DFT results

We ran r2SCAN meta-GGA on FePdAgAu in P4mm and found that its unit cell volume is 62.24 Å³ and its number of formula units Z is 1.
When tetragonal Br2CsF in P4/mmm is calculated with optB86b-vdW, the cell volume V is 130.6 Å³ and the number of formula units Z is 1.
When monoclinic Al2InN4Sc in Pm is calculated with PET-MAD-S 1.6 (machine-learned potential), the unit cell volume is 100.2 Å³ and the number of formula units Z is 1.
When tetragonal Hf4N4NbTa3 in I4mm is calculated with DFT (PBEsol), the unit cell volume (24 atoms) is 332.2 Å³ and the volume per atom is 13.84 Å³.
We ran HSE06 hybrid DFT on Cu6CrO8 in Fm-3m and found that its cell volume (Z = 4) is 734.4 Å³.
When pyrite-type PtSb2 in Pa-3 is calculated with revPBE, the unit cell volume is 285.5 Å³ and the number of atoms in the cell is 12.
When trigonal AuInS2 in P3m1 is calculated with MACE-MPA-0 (machine-learned potential), the cell volume V is 102.9 Å³ and the number of formula units Z is 1.
We ran r2SCAN meta-GGA on Hf5NiSn3 in P63/mcm and found that its unit cell volume (18 atoms) is 365.0 Å³ and its volume per atom is 20.28 Å³.